Computed values

Task: estimate the r2SCAN with HSE06 band edges result for the N_{Si} defect in beta-silicon nitride (P6_3/m) (in the growth limit that most favours this defect).
Answer: defect formation energy at the valence band maximum (q = +1) 8.77 eV, defect formation energy at the valence band maximum (q = 0) 9.88 eV, defect formation energy at the valence band maximum (q = -1) 12.38 eV, defect formation energy at the valence band maximum (q = -2) 15.21 eV and defect formation energy at the valence band maximum (q = -3) 19.14 eV

Q: What does r2SCAN+rVV10 with HSE06 band edges give for the O_{P} defect in K3AlP2 (P-1) (2i site at (0.28, 0.78, 0.86), under the growth conditions most favorable for the defect) (remark: further charges may be stable)?
A: The defect formation energy at the valence band maximum (q = +1) is -0.06 eV and the defect formation energy at the valence band maximum (q = -1) is 2.76 eV.

Q: What does r2SCAN with HSE06 band edges give for the Sr_{Ga} defect in Sr3Ga2O6 (I4/mmm) (in the growth limit that most favours this defect)?
A: The defect formation energy at the valence band maximum (q = +1) is 2.03 eV, the defect formation energy at the valence band maximum (q = 0) is 2.66 eV and the defect formation energy at the valence band maximum (q = -1) is 3.60 eV.

Task: estimate the r2SCAN with HSE06 band edges result for As on Si's site in 2H-SiC (P63mc) (in the growth that favours it most) (remark: further charges may be stable).
Answer: defect formation energy at the valence band maximum (q = +1) 0.22 eV and defect formation energy at the valence band maximum (q = 0) 3.34 eV

Q: What does r2SCAN+rVV10 with HSE06 band edges give for the In_{Mg} defect in AgMg2InSe4 (Cm) (2a (0.23, 0, 0.58), allowed μi giving the lowest defect ΔHf)?
A: The defect formation energy at the valence band maximum (q = +1) is -0.56 eV and the defect formation energy at the valence band maximum (q = 0) is 0.58 eV.

Task: estimate the r2SCAN with HSE06 band edges result for the Al_{Zn} defect in cubic Zn2Ti3O8 (in the growth limit that most favours this defect) (remark: further charges may be stable).
Answer: defect formation energy at the valence band maximum (q = +1) -3.20 eV and defect formation energy at the valence band maximum (q = 0) 0.82 eV

Q: What does r2SCAN with HSE06 band edges give for O on F's site in ScF3 (Pm-3m) (in the growth that favours it most)?
A: The defect formation energy at the valence band maximum (q = 0) is 2.10 eV and the defect formation energy at the valence band maximum (q = -1) is 6.25 eV.

Q: What does r2SCAN+rVV10 with HSE06 band edges give for Sc on Mg's site in YMgAlSe4 (Imma) (in the growth that favours it most) (remark: Its formation energy is below zero at every Fermi level, so either the crystal takes up this defect in bulk, or a competing phase that would limit it isn't listed)?
A: The defect formation energy at the valence band maximum (q = +1) is -1.69 eV and the defect formation energy at the valence band maximum (q = 0) is -0.31 eV.

Task: estimate the r2SCAN with HSE06 band edges result for the V_{In} defect in chalcopyrite silver indium sulfide (I-42d) (in the growth limit that most favours this defect) (remark: further charges may be stable).
Answer: defect formation energy at the valence band maximum (q = -3) 5.82 eV

Task: estimate the r2SCAN+rVV10 with HSE06 band edges result for the N_{S} defect in Ba2BiInS5 (Cmc2_1) (4a (0, 0.04, 0.63), allowed μi giving the lowest defect ΔHf) (remark: further charges may be stable).
Answer: defect formation energy at the valence band maximum (q = 0) 3.60 eV and defect formation energy at the valence band maximum (q = -1) 4.18 eV

Q: What does r2SCAN with HSE06 band edges give for the H_{i} defect in iridium triarsenide (Im-3) (in the growth limit that most favours this defect)?
A: The defect formation energy at the valence band maximum (q = +1) is 1.89 eV, the defect formation energy at the valence band maximum (q = 0) is 1.75 eV and the defect formation energy at the valence band maximum (q = -1) is 2.40 eV.

Q: What does r2SCAN with HSE06 band edges give for the Ho_{Ca} defect in CaAgScS3 (P2_1/m) (in the growth limit that most favours this defect)?
A: The defect formation energy at the valence band maximum (q = +1) is -0.34 eV and the defect formation energy at the valence band maximum (q = 0) is 1.20 eV.

Q: What does r2SCAN+rVV10 with HSE06 band edges give for the O_{As} defect in CdInAsS (R3m) (in the growth limit that most favours this defect)?
A: The defect formation energy at the valence band maximum (q = +1) is 0.69 eV, the defect formation energy at the valence band maximum (q = 0) is 1.59 eV and the defect formation energy at the valence band maximum (q = -1) is 3.19 eV.

Q: What does r2SCAN with HSE06 band edges give for the P_{Si} defect in moganite (silica) (8f site at (0.17, 0.25, 0.15), most favorable growth conditions for the defect)?
A: The defect formation energy at the valence band maximum (q = 0) is 2.62 eV and the defect formation energy at the valence band maximum (q = -1) is 8.46 eV.

Q: What does r2SCAN with HSE06 band edges give for the Dy_{Zn} defect in Mg5ZnO6 (C2/m) (in the growth limit that most favours this defect)?
A: The defect formation energy at the valence band maximum (q = +1) is -1.53 eV and the defect formation energy at the valence band maximum (q = 0) is 3.93 eV.

Task: estimate the r2SCAN with HSE06 band edges result for the V_{Zn} defect in ZnPtF6 (R-3) (in the growth limit that most favours this defect) (remark: further charges may be stable).
Answer: defect formation energy at the valence band maximum (q = 0) 1.46 eV, defect formation energy at the valence band maximum (q = -1) 3.05 eV and defect formation energy at the valence band maximum (q = -2) 5.37 eV